Calculated properties

| Crystal | Space group | Theory | Electrons per atom (filled shells, Ni 3d) | Band centre from the Fermi level (filled shells, Ni 3d) [eV] | Electrons per atom (filled shells, Pd 4d) | Band centre from the Fermi level (filled shells, Pd 4d) [eV] | Electrons per atom (filled shells, As 4s) | Band centre from the Fermi level (filled shells, As 4s) [eV] |
|---|---|---|---|---|---|---|---|---|
| CaNiPdAs2 | I-4m2 | r²SCAN | 9.0 | -1.69 | 9.3 | -3.81 | 1.7 | -11.95 |